{"compound": "beta-tellurium trioxide", "method": "the study of doping limits (r2SCAN, against HSE06's band edges)", "n-type doping limit below the conduction-band bottom [eV]": -2.06, "p-type doping limit above the valence-band top [eV]": 1.03, "lower doping limit [eV]": -2.06}
{"compound": "HfAgRbTe₃", "space_group": "P2₁/m, no. 11", "method": "the study of doping limits (r2SCAN, against HSE06's band edges)", "n-type doping limit below the conduction-band bottom [eV]": -0.067, "p-type doping limit above the valence-band top [eV]": -0.62}
{"compound": "stannite CuZn2InS4", "space_group": "I-42m", "method": "the study of doping limits (r2SCAN, against HSE06's band edges)", "n-type doping limit below the conduction-band bottom [eV]": 0.44, "p-type doping limit above the valence-band top [eV]": 0.42, "lower doping limit [eV]": 0.42}
{"compound": "copper magnesium tin selenide (Cu₂MgSnSe₄)", "space_group": "I4̄, no. 82", "method": "the study of doping limits (r2SCAN+rVV10, against HSE06's band edges)", "n-type doping limit below the conduction-band bottom [eV]": 0.37, "p-type doping limit above the valence-band top [eV]": 0.16}
{"compound": "ordered ZnSe₀.₇₅S₀.₂₅", "space_group": "R3m, no. 160", "method": "the study of doping limits (r2SCAN+rVV10, against HSE06's band edges)", "n-type doping limit below the conduction-band bottom [eV]": 0.02, "p-type doping limit above the valence-band top [eV]": -0.55, "lower doping limit [eV]": -0.55}
{"compound": "CZTS (Cu₂ZnSnS₄)", "space_group": "Pmn2₁, no. 31", "method": "the study of doping limits (r2SCAN, against HSE06's band edges)", "n-type doping limit below the conduction-band bottom [eV]": 0.45, "p-type doping limit above the valence-band top [eV]": 0.17, "higher doping limit [eV]": 0.45}
{"compound": "ordered SnSe₀.₇₅S₀.₂₅", "space_group": "Pm, no. 6", "method": "the study of doping limits (r2SCAN+rVV10, against HSE06's band edges)", "n-type doping limit below the conduction-band bottom [eV]": 0.024, "p-type doping limit above the valence-band top [eV]": -0.44}
{"compound": "magnesium tetraboride (MgB₄)", "space_group": "Pnma, no. 62", "method": "the study of doping limits (r2SCAN, against HSE06's band edges)", "n-type doping limit below the conduction-band bottom [eV]": 0.14, "p-type doping limit above the valence-band top [eV]": -1.90}